Computed values

[PET-OMAD-S (machine-learned potential)] Ba3Ca (Fm-3m): unit cell volume (16 atoms) = 845.8 Å³, volume per atom = 52.86 Å³
[r2SCAN] MgZn2Be2Te5 (C2): unit cell volume (Z = 2) = 539.2 Å³
[PBEsol] Zr4Co7Ge6 (Im-3m): unit-cell volume (Z = 2) = 472.5 Å³
[r2SCAN] YPt2Zn3 (P6/mmm): unit-cell volume (6 atoms) = 102.0 Å³